Simulation summary

We ran TPSS on orthorhombic MgBe₃Se₃Te (Pmm2, No. 25) and found that its cell volume is 167.2 Å³, its number of formula units Z is 1 and its volume per atom is 20.91 Å³.
When η-AuSn4 (Ccce) is calculated with MACE-MPA-0 (machine-learned potential), the cell volume is 524.0 Å³ and the number of formula units Z is 4.
When orthorhombic VW₆Cr (Cmmm, No. 65) is calculated with r²SCAN, the cell volume (Z = 2) is 241.0 Å³.
We ran RPBE on tetragonal Tl₂TeBr₆ (P4/mnc, No. 128) (remark: it relaxed far from the starting structure) and found that its cell volume is 785.5 Å³ and its number of formula units Z is 2.
We ran GGA-PBEsol on RuCo8 (I4/mmm) and found that its cell volume (Z = 2) is 193.7 Å³.
We ran r²SCAN on Al5As4Sb (R-3m) and found that its cell volume (hexagonal axes, 30 atoms) is 578.7 Å³ and its volume per atom is 19.29 Å³.
When monoclinic BaPSe₃ (P2₁/c, No. 14) is calculated with GGA-PBE, the cell volume (Z = 4) is 603.4 Å³.
When orthorhombic IrRuGeSi (Pmn2₁, No. 31) is calculated with PET-OMat-S (machine-learned potential), the cell volume (Z = 2) is 116.8 Å³.